Formula & Space group & Method & Remark & Result \\
\hline
Ga2MoO5 & P-1 & DFT (r2SCAN) & - & cell volume V 726.4 Å³; number of formula units Z 8 \\
Ti3Ni3PtSb4 & Cm & DFT (PBEsol) & - & cell volume V 411.2 Å³; number of formula units Z 2 \\
Ti2S2SeTe & P3m1 & PBE+D3(BJ) & - & cell volume V (6 atoms) 126.5 Å³ \\
Cu2SiSe3 & Cc & HSEsol & - & cell volume V (24 atoms) 487.2 Å³ \\
InGa5Sb6 & Cm & DFT (PBEsol) & - & cell volume V 708.8 Å³; number of formula units Z 2; volume per atom 29.53 Å³ \\
AlBNAs & R3m & CHGNet 0.3.0 (machine-learned potential) & - & cell volume V (hexagonal axes, 12 atoms) 156.6 Å³ \\
TiCoNiAl & Pmmm & MACE-MPA-0 (machine-learned potential) & doubtful: it relaxed to a cell whose proportions differ from the given one's by over 8% & cell volume V 50.45 Å³; number of atoms in the cell 4 \\
CuSc3O6 & P-1 & DFT (r2SCAN) & - & cell volume V (20 atoms) 228.6 Å³ \\
LaBiO2Cl2 & Imma & r²SCANh & - & cell volume V 462.7 Å³; number of atoms in the cell 24; volume per atom 19.28 Å³ \\
Na3Li3Nb2F12 & Ia-3d & DFT (r2SCAN) & - & cell volume V 1987 Å³; number of formula units Z 8 \\
ordered Ge0.25Si0.75 & P3m1 & DFT-LDA & - & cell volume V 80.20 Å³; number of atoms in the cell 4 \\
CaAgGaSe2S & P1 & hybrid DFT (HSE06) & - & cell volume V 296.3 Å³; number of formula units Z 2; volume per atom 24.69 Å³ \\
LiPN2 & I-42d & r²SCAN+rVV10 & - & cell volume V (Z = 4) 147.7 Å³; volume per atom 9.230 Å³ \\
MgCdAl4O8 & F-43m & DFT (PBEsol) & - & cell volume V (56 atoms) 562.3 Å³; volume per atom 10.04 Å³ \\
MnCd3 & P4/mmm & DFT (PBE) & - & cell volume V 79.44 Å³; number of formula units Z 1; volume per atom 19.86 Å³ \\
Sr2Cu2BiSb & C2/m & PET-OMat-S (machine-learned potential) & - & cell volume V (24 atoms) 655.1 Å³; volume per atom 27.30 Å³ \\
SnHf3O8 & P3m1 & DFT-LDA & - & cell volume V 348.4 Å³; number of atoms in the cell 12 \\
Hf12Co15Al32 & P4/mmm & DFT (r2SCAN) & - & cell volume V 852.5 Å³; number of atoms in the cell 59; volume per atom 14.45 Å³ \\
calcite-type iron borate & - & RPBE & - & cell volume V (hexagonal axes) 284.7 Å³; number of atoms in the cell 30 \\
Hf6AlPb2 & P-62m & r²SCAN+rVV10 & - & cell volume V 196.1 Å³; number of atoms in the cell 9 \\
In3PAsSb & Cm & DFT (PBE) & - & cell volume V (Z = 2) 370.9 Å³ \\
InAt3 & C2/m & r²SCAN+D3(BJ) & - & cell volume V 688.0 Å³; number of formula units Z 4 \\
TaCrN2 & Pmm2 & RPBE & - & cell volume V (Z = 1) 39.25 Å³; volume per atom 9.811 Å³ \\
Y3PdZn2 & P4/mmm & DFT (PBEsol) & - & cell volume V (Z = 1) 128.4 Å³ \\